HP-KB₃O₅ by r2SCAN meta-GGA -> heat capacity at constant volume (50 K) 18.0 J/(mol K), heat capacity at constant volume (100 K) 44.1 J/(mol K), heat capacity at constant volume (200 K) 85.5 J/(mol K), heat capacity at constant volume (298 K) 119.7 J/(mol K), heat capacity at constant volume (600 K) 179.1 J/(mol K), heat capacity at constant volume (1000 K) 205.2 J/(mol K); vs observed: K2B6O10 (phase not stated): heat capacity = 261.92 J/(mol K) (single crystal, 298.15 K, from enthalpy measurements)
AuBrF6 [P21] by r2SCAN+rVV10 -> heat capacity at constant volume (50 K) 52.0 J/(mol K), heat capacity at constant volume (100 K) 95.2 J/(mol K), heat capacity at constant volume (200 K) 143.2 J/(mol K), heat capacity at constant volume (298 K) 167.2 J/(mol K), heat capacity at constant volume (600 K) 189.6 J/(mol K), heat capacity at constant volume (1000 K) 196.0 J/(mol K)
Mg₂TaN₃ [#36] by r2SCAN meta-GGA -> heat capacity at constant volume (50 K) 12.6 J/(mol K), heat capacity at constant volume (100 K) 37.2 J/(mol K), heat capacity at constant volume (200 K) 81.0 J/(mol K), heat capacity at constant volume (298 K) 106.8 J/(mol K), heat capacity at constant volume (600 K) 135.6 J/(mol K), heat capacity at constant volume (1000 K) 144.0 J/(mol K)
Cs₂MnF₄ [#139] by r2SCAN+U -> heat capacity at constant volume (50 K) 58.1 J/(mol K), heat capacity at constant volume (100 K) 110.6 J/(mol K), heat capacity at constant volume (200 K) 150.5 J/(mol K), heat capacity at constant volume (298 K) 162.4 J/(mol K), heat capacity at constant volume (600 K) 171.5 J/(mol K), heat capacity at constant volume (1000 K) 173.6 J/(mol K)
Ca₃RuO₆ [#148] by r2SCAN meta-GGA -> heat capacity at constant volume (50 K) 21 J/(mol K), heat capacity at constant volume (100 K) 76 J/(mol K), heat capacity at constant volume (200 K) 159 J/(mol K), heat capacity at constant volume (298 K) 199 J/(mol K), heat capacity at constant volume (600 K) 235 J/(mol K), heat capacity at constant volume (1000 K) 244 J/(mol K)
C₁₀H₈CdN₂O₂S₂ [#14] by r2SCAN+rVV10 -> heat capacity at constant volume (50 K) 60 J/(mol K), heat capacity at constant volume (100 K) 115 J/(mol K), heat capacity at constant volume (200 K) 195 J/(mol K), heat capacity at constant volume (298 K) 265 J/(mol K), heat capacity at constant volume (600 K) 415 J/(mol K), heat capacity at constant volume (1000 K) 508 J/(mol K)
ErSF [P4/nmm] by r2SCAN meta-GGA -> heat capacity at constant volume (50 K) 13.8 J/(mol K), heat capacity at constant volume (100 K) 36.0 J/(mol K), heat capacity at constant volume (200 K) 59.4 J/(mol K), heat capacity at constant volume (298 K) 67.2 J/(mol K), heat capacity at constant volume (600 K) 72.9 J/(mol K), heat capacity at constant volume (1000 K) 74.1 J/(mol K)
CaAl₂SiO₄(OH)₄ [#88] by r2SCAN meta-GGA -> heat capacity at constant volume (50 K) 14 J/(mol K), heat capacity at constant volume (100 K) 62 J/(mol K), heat capacity at constant volume (200 K) 163 J/(mol K), heat capacity at constant volume (298 K) 230 J/(mol K), heat capacity at constant volume (600 K) 318 J/(mol K), heat capacity at constant volume (1000 K) 350 J/(mol K)
C₆H₄Cl₂N₂NiO [#13] by r2SCAN+rVV10 -> heat capacity at constant volume (50 K) 37 J/(mol K), heat capacity at constant volume (100 K) 88 J/(mol K), heat capacity at constant volume (200 K) 146 J/(mol K), heat capacity at constant volume (298 K) 189 J/(mol K), heat capacity at constant volume (600 K) 280 J/(mol K), heat capacity at constant volume (1000 K) 334 J/(mol K)
ScBe₅ [#191] by r2SCAN meta-GGA -> heat capacity at constant volume (50 K) 3.6 J/(mol K), heat capacity at constant volume (100 K) 21.6 J/(mol K), heat capacity at constant volume (200 K) 70.2 J/(mol K), heat capacity at constant volume (298 K) 102.0 J/(mol K), heat capacity at constant volume (600 K) 135.0 J/(mol K), heat capacity at constant volume (1000 K) 144.0 J/(mol K)
Ba(SCN)Cl·H₂O [#62] by r2SCAN+rVV10 -> heat capacity at constant volume (50 K) 45.6 J/(mol K), heat capacity at constant volume (100 K) 88.0 J/(mol K), heat capacity at constant volume (200 K) 125.6 J/(mol K), heat capacity at constant volume (298 K) 142.4 J/(mol K), heat capacity at constant volume (600 K) 163.2 J/(mol K), heat capacity at constant volume (1000 K) 175.2 J/(mol K)
Ba2GeO4 [P21/c] by r2SCAN meta-GGA -> heat capacity at constant volume (50 K) 44.1 J/(mol K), heat capacity at constant volume (100 K) 85.4 J/(mol K), heat capacity at constant volume (200 K) 123.9 J/(mol K), heat capacity at constant volume (298 K) 143.5 J/(mol K), heat capacity at constant volume (600 K) 164.5 J/(mol K), heat capacity at constant volume (1000 K) 170.8 J/(mol K)